Simulation summary

Compound  Symmetry  Method  Volume of the conventional unit cell [Å³]  Number of atoms in the cell
tungsten diphosphide (WP₂)  I4/mcm, No. 140  PBEsol  171.7  12